{"compound": "Ca3Mg3In2Ga", "space_group": "No. 189", "method": "r2SCAN", "real dielectric function ε1(633 nm)": -10, "ε2 at 633 nm": 18}